Simulation summary

Crystal  Symmetry  Functional  Cell volume V [Å³]  Number of atoms in the cell
ullmannite-type IrSbSe  P213, no. 198  DFT-PBE  245.9  12